DFT results

| Formula | Symmetry | Case | Theory | Remark | Surface formation energy [J/m2] |
|---|---|---|---|---|---|
| tetragonal Al1 Sc2 Si2 | #127 | (2 1 0) facet | DFT (r2SCAN) | - | 1.43 |
| triclinic ordered K2Te1.5S1.5 | #1 | (-1 1 1) facet | r²SCAN+rVV10 | - | 0.31 |
| orthorhombic Nb1 O3 Pb1 | #74 | (0 3 1) facet | DFT (r2SCAN) | - | 0.62 |
| rhombohedral In2 S3 | #167 | (01-12) facet, top layer S, then In | DFT (r2SCAN) | - | 0.47 |
| SrTm2S4 | Pnma | (100) surface, ending in Sr over S | DFT (r2SCAN) | - | 0.69 |
| BaUO4 | Pbcm | (101) surface | r²SCAN+rVV10 | - | 0.98 |
| monoclinic Al3 Fe1 Mn2 | #12 | (0 1 0) facet | DFT (r2SCAN) | - | 1.81 |
| hexagonal Ag1 Cu1 Nb1 | #187 | (11-22) facet | DFT (r2SCAN) | - | 1.81 |
| Na3LaMo4O12 | Im-3 | (100) surface | DFT (r2SCAN) | - | 1.20 |
| rhombohedral Cu2 Pt3 | #166 | (0001) facet | DFT (r2SCAN) | - | 1.09 |
| Ti5Te4 | I4/m | (100) surface, ending in Te over Ti | DFT (r2SCAN) | - | 0.45 |
| Sr17ScCu18P18 | P-3m1 | (11-20) surface | DFT (r2SCAN) | - | 0.97 |
| rhombohedral Ba1 Ge2 Mg2 Zn2 | #166 | (11-20) facet, 4.5 Å film | DFT (PBEsol) | - | 0.63 |
| LiPdTe | F-43m | (111) surface, another cut | DFT (r2SCAN) | - | 0.66 |
| cubic N4 Pa3 | #220 | (2 1 1) facet | DFT (r2SCAN) | - | 1.23 |
| tetragonal Al3 Ni1 Rh2 | #123 | (1 0 1) facet, 11.2 Å film | HISS | doubtful: it includes the strain energy of another functional's geometry | 2.59 |
| orthorhombic Bi3 Nb1 O7 | #20 | (1 1 0) facet, top layer half a layer of O, then Bi, Bi, half a layer of O and O | DFT (r2SCAN) | - | 0.49 |
| andalusite (Al2SiO5) | - | (0 1 0) facet, top layer AlO2 (out of AlO4), then half a layer of Si, 2 O (out of AlO4) and O | DFT (r2SCAN) | - | 1.44 |
| trigonal As1 Ga1 Ra1 | #156 | (11-20) facet, 8.7 Å film | PET-MAD-S 1.6 (machine-learned potential) | - | 0.39 |
| Al(SeH)Se | Pm | (010) surface | DFT (r2SCAN) | - | 0.76 |
| TiAsSe | Immm | (011) surface, ending in Se over As | DFT (r2SCAN) | - | 0.46 |
| NiSn | P6/mmm | (10-10) surface, 10.6 Å film | HISS | doubtful: it includes the strain energy of another functional's geometry | 1.26 |
| ZrMoN2 | Pnma | (101) surface | DFT (r2SCAN) | - | 2.03 |
| monoclinic Cr1 P2 | #12 | (1 0 0) facet, 17.6 Å film | DFT (r2SCAN) | - | 1.52 |